monoclinic Hg4 Se6 Si1 (Cc, No. 9) | r²SCAN+rVV10 shifted to the HSE06 gap | theoretical absorption edge offset above E_g 0.05 eV | energy at which direct absorption first reaches 10 per micrometre 2.30 eV | direct absorption coefficient at 589 nm 8.5 per μm | photovoltaic efficiency limit of a 0.5 μm film from direct optical transitions 23.0 %
Y4PTe3 (I4/mmm) | r²SCAN+rVV10 | perceptual lightness L* 46 | a* (CIELAB colour) 7 | colour coordinate b* -11 | C* (CIELAB color) 14
monoclinic Co1 Mg1 Mn3 O8 (C2/m, No. 12) | r²SCAN+U | N_v at 300 K 2.3e+19 per cm³ | energy separation to the next valence band of the same spin 1.40 eV | separation of the valence-band edges of the two spin channels 0.55 eV
K3MgNp2O9 (P3m1) | r²SCAN+U | total magnetic moment per atom 0.00 Bohr magnetons per atom